DFT results

compound, space group, case, functional, remark, result, measured
MgCuAs, P4/nmm, -, r²SCAN, -, mean on site force constant (Mg) 65 N/m; mean on site force constant (Cu) 51 N/m; mean on site force constant (As) 116 N/m, -
La3RhAg, Cmcm, -, r²SCAN, -, shear modulus 11.0 GPa; Young's modulus 30.5 GPa; Poisson ratio 0.38; density 7.12 g/cm³; hydrostatic bulk modulus 40.4 GPa; universal anisotropy index 1.4, -
NbCrB, Pnma, -, r²SCAN, -, density 7.53 g/cm³; energy above competing phases 86 meV/atom; cohesive energy 5.85 eV/atom; states at Fermi level 0.40 per eV per atom, -
Rb3Mn2GeBr9, P-3m1, -, r²SCAN+U+rVV10, -, formation energy -1.42 eV per atom, -
Ca2MgMnSe4, P2/m, at 300 kelvin, r²SCAN, -, lattice thermal conductivity within one 100 nm grain (a) 2.5 W/(m K); lattice thermal conductivity within one 100 nm grain (b) 2.6 W/(m K); lattice thermal conductivity within one 100 nm grain (c) 2.5 W/(m K), -
Ba2CdF6, I4/mmm, -, PBEsol, -, volume 16.5 Å³ per atom, -
Sr2PdH4, Pnma, -, r²SCAN, -, mean on site force constant (Sr) 74 N/m; mean on site force constant (Pd) 122 N/m; mean on site force constant (H) 47 N/m, -
La4ZnGeO, Cmcm, -, r²SCAN, -, quadrupole coupling size (Ge) 33.1 MHz; highest NQR line (Ge) 5.51 MHz; field gradient Vzz (O) 5.02 ×10²¹ V/m²; field gradient's asymmetry (O) 0.00; quadrupole coupling size (O) 3.11 MHz; highest NQR line (O) 0.933 MHz, -
rock salt MgSe, -, uniaxial [001] strain of +3.6%, r²SCAN+D3(BJ), -, lowest optical phonon at the zone centre (negative if imaginary) 116.0 cm⁻¹; mean electronic relative permittivity 5.752; long-wavelength refractive index (mean over directions) 2.398; birefringence (extraordinary less ordinary index) 0.023, "unstrained MgSe (rock salt, Fm-3m): refractive index 2.44 (at 589 nm); unstrained MgSe (rock-salt, Fm-3m): electronic permittivity 5.95"
V3Ni5, Pbam, "neutral Ni vacancy (site 1 of 3), 32-atom cell", r²SCAN, -, mean outward shift of the defect site's first shell of neighbours -0.026 Å; largest shift of a host atom 0.116 Å, -
TiMnFeGa, F-43m, -, r²SCAN, -, unscreened plasma energy of free electrons 4.37 eV; lowest plasmon 16.60 eV; sunlight absorbed by an opaque piece 45 %; daylight through a 10 nm film 29 %; mean interband ε2 from 800 to 2500 nm 30, -
Y7Bi4, C2/m, -, r²SCAN+rVV10, -, net spin moment (with spin-orbit coupling) 4.51 μB per formula unit, -
"amorphous Sb–Te–Se (40 at.% Sb, 26 at.% Te and 34 at.% Se)", -, -, r²SCAN with HSE06's shift, "a learned potential made the glass; this method failed a lab check: Tauc gap, between like materials", computed Tauc gap 0.986 eV, -
Hf4GaN2 (10-13) surface, P6_3/mmc, -, r²SCAN, -, surface energy 2.02 J/m², -
Ca3IrAg, Fmmm, -, r²SCAN, -, "electrons per atom (filled shells, Ir 5d) 8.8; band centre from the Fermi level (filled shells, Ir 5d) -1.92 eV; electrons per atom (filled shells, Ag 4d) 9.9; band centre from the Fermi level (filled shells, Ag 4d) -4.84 eV", -
Bi2PdZrO6, C2, Zr-on-Pd antisite defect, HSE06, further charges may be stable, transition level above valence band (+2/+1) 1.61 eV; transition level below conduction band (+2/+1) 1.00 eV, -
Rb2CrBr4, I4/mmm, -, PET-OMat-S (machine-learned potential), -, elastic constant C44 4.52 GPa; Poisson's ratio (Hill average) 0.309; longitudinal speed of sound in a polycrystal 2.631 km/s; transverse speed of sound in a polycrystal 1.382 km/s; elastic Debye temperature 140.7 K, -
LuGaF6, Fm-3m, -, r²SCAN, -, energy above hull 32 meV/atom; cohesive energy 5.17 eV/atom; density 4.61 g/cm³, -
CsLiHg2Cl6, R-3, -, r²SCAN+rVV10, -, distance to the next valence band 0.00 eV, -
Ca5As3F, I4/mcm, -, r²SCAN, -, energy above hull 0.0 meV/atom; cohesive energy 4.08 eV/atom; density 3.43 g/cm³, -
BaRuO4, P2_1/c, -, r²SCAN, -, field gradient Vzz (Ba) 9.52 ×10²¹ V/m²; field gradient's asymmetry (Ba) 0.13; quadrupole coupling size (Ba) 54.4 MHz; highest NQR line (Ba) 27.3 MHz; field gradient Vzz (Ru) -5.03 ×10²¹ V/m²; field gradient's asymmetry (Ru) 0.67, -
ZnCrF5, C2/c, -, r²SCAN+U, -, nearest neighbours (Cr–F) 1.89 Å; nearest neighbours (Zn–F) 1.91 Å, -
Sc2HfO, Cmmm, -, r²SCAN+rVV10, -, density of states within about 0.2 eV of the Fermi level 0.726 states/eV per atom; mean Fermi velocity 3.384 10⁵ m/s, -
orthorhombic CrB(010)/cubic BP(100) stack, -, -, r²SCAN+rVV10, -, shortest distance across 1.67 Å, -